Calculated properties

Formula, Space group, Case, Theory, Remark, Result, experiment
tetragonal HfCo2SiGe, #107, superlattice with a 1 + 1 repeat, PBEsol+DMFT, -, Sommerfeld coefficient γ 8.475 mJ/(mol K²), -
amorphous Ge23S24Sb29Se24, -, -, r2SCAN+rVV10, a learned potential made the glass, lattice vibrational entropy at 300 K 4.75 k_B per atom; vibrational zero-point energy 28.6 meV/atom, -
orthorhombic CuO2F, #20, -1% biaxial strain parallel to (001), PBEsol+DMFT, -, Sommerfeld coefficient γ 2.320 mJ/(mol K²), -
orthorhombic In2Hf, #65, -, r2SCAN meta-GGA, -, distance to the convex hull 28 meV/atom; cohesive energy of the solid 3.94 eV per atom; electronic density of states at the Fermi level N(E_F) 0.33 per eV per atom; γ_band 2.31 mJ/(mol K²); mass density 10.39 g/cm^3; E_form (SOC) -0.229 eV per atom, -
orthorhombic SnCuBiS4, #74, -, r2SCAN meta-GGA, -, lattice vibrational entropy at 50 K 34.3 J/(mol K); lattice vibrational entropy at 100 K 89.6 J/(mol K); lattice vibrational entropy at 200 K 180.6 J/(mol K); lattice vibrational entropy at 298 K 243.6 J/(mol K); lattice vibrational entropy at 600 K 361.2 J/(mol K); lattice vibrational entropy at 1000 K 449.4 J/(mol K), -
monoclinic InIrBa2, #8, -, r2SCAN+rVV10, -, distance to the convex hull 127 meV/atom; cohesive energy of the solid 3.99 eV per atom; electronic density of states at the Fermi level N(E_F) 0.85 per eV per atom; γ_band 8.04 mJ/(mol K²); mass density 6.12 g/cm^3; E_form (SOC) -0.299 eV per atom, -
rhombohedral Ir12BaB6, #166, -, r2SCAN meta-GGA, -, distance to the convex hull 31 meV/atom; cohesive energy of the solid 6.83 eV per atom; electronic density of states at the Fermi level N(E_F) 0.69 per eV per atom; γ_band 31.2 mJ/(mol K²); mass density 16.66 g/cm^3; E_form (SOC) -0.248 eV per atom, -
CaCoZnGa2, P4/mmm, -, r2SCAN meta-GGA, -, distance to the convex hull 127 meV/atom; cohesive energy of the solid 3.05 eV per atom; electronic density of states at the Fermi level N(E_F) 0.26 per eV per atom; γ_band 3.05 mJ/(mol K²); mass density 5.36 g/cm^3, -
tetragonal Ni5Pt4, #139, "(001) in-plane biaxial strain of +1.6%, no out-of-plane cell relaxation", PBEsol+DMFT, -, Sommerfeld coefficient γ 84.006 mJ/(mol K²), -
monoclinic TiBiF7, #4, -, "a learned potential, harmonic, on a structure that the potential relaxed and DFT didn't", -, MLIP ratio of the top to the bottom of the first phonon gap (1 if gapless) 1; ZPE (MLIP) 50.4 meV/atom; vibrational entropy at 298 K from a machine-learning potential 238.5 J/(mol K), -
orthorhombic RhZr3Hf2, #65, -, r2SCAN meta-GGA, -, distance to the convex hull 68 meV/atom; cohesive energy of the solid 6.14 eV per atom; electronic density of states at the Fermi level N(E_F) 1.01 per eV per atom; γ_band 14.28 mJ/(mol K²); mass density 9.68 g/cm^3; E_form (SOC) -0.267 eV per atom, -
orthorhombic HfCa2O4, #61, -, r2SCAN meta-GGA, -, lattice vibrational entropy at 50 K 8.4 J/(mol K); lattice vibrational entropy at 100 K 35.0 J/(mol K); lattice vibrational entropy at 200 K 95.9 J/(mol K); lattice vibrational entropy at 298 K 147.7 J/(mol K); lattice vibrational entropy at 600 K 255.5 J/(mol K); lattice vibrational entropy at 1000 K 341.6 J/(mol K), -
tetragonal AlBa3O5, #140, -, r2SCAN meta-GGA, -, distance to the convex hull 55 meV/atom; cohesive energy of the solid 5.50 eV per atom; electronic density of states at the Fermi level N(E_F) 0.51 per eV per atom; γ_band 10.80 mJ/(mol K²); mass density 5.65 g/cm^3, -
tetragonal Cu3CoTi8, #123, -, r2SCAN meta-GGA, -, distance to the convex hull 6 meV/atom; cohesive energy of the solid 4.64 eV per atom; electronic density of states at the Fermi level N(E_F) 0.54 per eV per atom; γ_band 15.1 mJ/(mol K²); mass density 5.83 g/cm^3, -
orthorhombic Ir3La4Ge, #25, -, r2SCAN meta-GGA, -, distance to the convex hull 53 meV/atom; cohesive energy of the solid 5.92 eV per atom; electronic density of states at the Fermi level N(E_F) 0.51 per eV per atom; γ_band 9.60 mJ/(mol K²); mass density 10.1 g/cm^3; E_form (SOC) -0.781 eV per atom, -
cubic Zr7Y, #225, -, r2SCAN meta-GGA, -, distance to the convex hull 125 meV/atom; cohesive energy of the solid 5.37 eV per atom; electronic density of states at the Fermi level N(E_F) 1.49 per eV per atom; γ_band 28.16 mJ/(mol K²); mass density 6.25 g/cm^3, -
Sr6NiRu2O12, C2/m, -, r2SCAN+U, -, C_V at 50 K 82 J/(mol K); C_V at 100 K 214 J/(mol K); C_V at 200 K 363 J/(mol K); C_V at 298 K 430 J/(mol K); C_V at 600 K 496 J/(mol K); C_V at 1000 K 512 J/(mol K), -
orthorhombic PtRu2, #71, -, PBEsol+DMFT, -, Sommerfeld coefficient γ 6.702 mJ/(mol K²), -
monoclinic BaCu2As2O8, #14, -, r2SCAN meta-GGA, -, C_V at 50 K 53 J/(mol K); C_V at 100 K 117 J/(mol K); C_V at 200 K 199 J/(mol K); C_V at 298 K 244 J/(mol K); C_V at 600 K 298 J/(mol K); C_V at 1000 K 313 J/(mol K), -
monoclinic AlGaSe3, #9, -, DFT (PBEsol), -, average linear CTE at 300 K 9.942 ×10⁻⁶ K⁻¹; macroscopic Grüneisen parameter at 300 K 0.590; molar heat capacity at constant pressure and 300 K 115.90 J/(mol K); 298.15 K entropy 173.80 J/(mol K), -
cubic Li4Be3P3O12Cl, #218, -, r2SCAN meta-GGA, -, C_V at 50 K 32 J/(mol K); C_V at 100 K 108 J/(mol K); C_V at 200 K 253 J/(mol K); C_V at 298 K 350 J/(mol K); C_V at 600 K 488 J/(mol K); C_V at 1000 K 538 J/(mol K), -
orthorhombic Ir2TiZr2, #71, -, r2SCAN meta-GGA, -, distance to the convex hull 64 meV/atom; cohesive energy of the solid 6.89 eV per atom; electronic density of states at the Fermi level N(E_F) 0.92 per eV per atom; γ_band 10.85 mJ/(mol K²); mass density 10.99 g/cm^3; E_form (SOC) -0.831 eV per atom, -
hexagonal Al9Ag6La2, #191, -, r2SCAN meta-GGA, -, distance to the convex hull 101 meV/atom; cohesive energy of the solid 3.58 eV per atom; electronic density of states at the Fermi level N(E_F) 0.30 per eV per atom; γ_band 12.1 mJ/(mol K²); mass density 5.51 g/cm^3, -
orthorhombic Zr3NbC4, #47, -, PBEsol+DMFT, -, Sommerfeld coefficient γ 4.400 mJ/(mol K²), -
cubic NiInSb, #216, -, PBEsol+DMFT, -, Sommerfeld coefficient γ 3.012 mJ/(mol K²), -
Ir2YP2, -, "(100) film, about 8 Å thick, orientation given in the ordered crystal's axes, with rhodium in place of the outermost iridium", PBEsol+DMFT, -, Sommerfeld coefficient γ 5.550 mJ/(mol K²), -
cubic AgNb, #221, -, PBEsol+DMFT, -, Sommerfeld coefficient γ 4.578 mJ/(mol K²), -
tetragonal NiCoLaAs2, #119, "(100) face, 8.1 Å slab", PBEsol+DMFT, -, Sommerfeld coefficient γ 22.245 mJ/(mol K²), -
triclinic NiAl3Te4Br4, #1, -, PBEsol+DMFT, -, Sommerfeld coefficient γ 26.94 mJ/(mol K²), -
α-boron (B), #166, at 10 GPa, PET-OMAD-S (machine-learned potential), -, lowest optical-branch frequency at the BZ center (negative for an imaginary mode) 510.5 cm-1; average linear CTE at 300 K 2.526 ×10⁻⁶ K⁻¹; basal-plane linear expansion coefficient α_⊥ at 300 K 1.113 ×10⁻⁶ K⁻¹; linear thermal expansivity along c at 300 K 5.353 ×10⁻⁶ K⁻¹; macroscopic Grüneisen parameter at 300 K 0.663; molar heat capacity at constant pressure and 300 K 10.51 J/(mol K), "B (phase not stated) at ambient pressure: linear thermal expansion coefficient = 5 10⁻⁶/K (296 K, boron fibre, density 2.4 g/cm3), linear thermal expansion coefficient = 4.8 10⁻⁶/K (polycrystal, 298 to 573 K), heat capacity = 11.1 J/(mol K) (298 K); B (β, rhombohedral, R-3m) at ambient pressure: Grüneisen parameter = 1 (high-temperature value, thermal expansion)"
monoclinic TaVGe4, #12, at 20 GPa, PBEsol+DMFT, -, Sommerfeld coefficient γ 4.908 mJ/(mol K²), -
monoclinic Y6As3TeS2, #12, -, r2SCAN meta-GGA, -, distance to the convex hull 38 meV/atom; cohesive energy of the solid 5.39 eV per atom; electronic density of states at the Fermi level N(E_F) 0.33 per eV per atom; γ_band 9.4 mJ/(mol K²); mass density 5.40 g/cm^3; E_form (SOC) -1.933 eV per atom, -